DFT results

NiAg$_2$CuAl$_4$ (P3m1, trigonal) | DFT (PBEsol) | DOS within ~0.2 eV of E$_F$: 0.202 states/eV per atom
C$_{22}$H$_{17}$N (C2, monoclinic), 4 GPa | HSE06+D3 | longest H bond length in the first coordination shell: 1.080 angstrom | relative volume variation: -16.39 %
Li3AlN2 (Ia-3), interstitial H, in the growth that favours it most | r2SCAN with HSE06 band edges (remark: further charges may be stable) | formation energy at the VBM for charge state +1: -0.63 eV | formation energy at the VBM for charge state -1: 5.07 eV
SrLaY$_2$Ru (P4/mmm, tetragonal) | r2SCAN meta-GGA | theoretical band gap: 0.00 eV